Calculated properties

r2SCAN gives VPd8Cu2 (C2/m) a V-site Vzz of 2.02 ×10²¹ V/m², an asymmetry parameter of the electric field gradient at V of 0.26, a V quadrupolar coupling magnitude of 2.54 MHz, a highest V NQR frequency of 0.541 MHz, a Cu-site Vzz of 0.55 ×10²¹ V/m² and an asymmetry parameter of the electric field gradient at Cu of 0.79.

r2SCAN gives tetragonal Pt8Y (I4/mmm, No. 139) an Y-site Vzz of -0.50 ×10²¹ V/m² and an asymmetry parameter of the electric field gradient at Y of 0.00.

r2SCAN predicts that monoclinic BiCa2K3O6 (C2/m, No. 12) has a Ca-site Vzz of 3.26 ×10²¹ V/m², an asymmetry parameter of the electric field gradient at Ca of 0.03, a Ca quadrupolar coupling magnitude of 3.21 MHz, a highest Ca NQR frequency of 0.688 MHz, a Bi-site Vzz of 6.25 ×10²¹ V/m² and an asymmetry parameter of the electric field gradient at Bi of 0.08.

r2SCAN predicts that Na2Cr2AsSe6 (C2/m) has a Na-site Vzz of -0.34 ×10²¹ V/m², an asymmetry parameter of the electric field gradient at Na of 0.41, a Na quadrupolar coupling magnitude of 0.859 MHz, a highest Na NQR frequency of 0.441 MHz, a Cr-site Vzz of 0.88 ×10²¹ V/m² and an asymmetry parameter of the electric field gradient at Cr of 0.29.

r2SCAN predicts that tetragonal AlGaAu2Sr (P4/nmm, No. 129) has a Sr-site Vzz of 1.98 ×10²¹ V/m², an asymmetry parameter of the electric field gradient at Sr of 0.00, a Sr quadrupolar coupling magnitude of 14.6 MHz, a highest Sr NQR frequency of 2.43 MHz, a Ga-site Vzz of -3.18 ×10²¹ V/m² and an asymmetry parameter of the electric field gradient at Ga of 0.00.

r2SCAN gives rhombohedral ZnPd8Y3 (R3m, No. 160) a Zn-site Vzz of -2.66 ×10²¹ V/m², an asymmetry parameter of the electric field gradient at Zn of 0.00, a Zn quadrupolar coupling magnitude of 7.84 MHz and a highest Zn NQR frequency of 2.35 MHz.

r2SCAN+U+rVV10 gives tetragonal Fe2Ca3O5Br2 (I4/mmm, No. 139) a Fe-site Vzz of 6.69 ×10²¹ V/m², an asymmetry parameter of the electric field gradient at Fe of 0.00, a Br-site Vzz of 1.06 ×10²¹ V/m², an asymmetry parameter of the electric field gradient at Br of 0.00, a Br quadrupolar coupling magnitude of 7.88 MHz and a highest Br NQR frequency of 3.94 MHz.

r2SCAN predicts that monoclinic In2Pd8Ti (C2/m, No. 12) has a Ti-site Vzz of -0.53 ×10²¹ V/m², an asymmetry parameter of the electric field gradient at Ti of 0.98, a Ti quadrupolar coupling magnitude of 3.16 MHz, a highest Ti NQR frequency of 0.607 MHz, an In-site Vzz of -4.64 ×10²¹ V/m² and an asymmetry parameter of the electric field gradient at In of 0.19.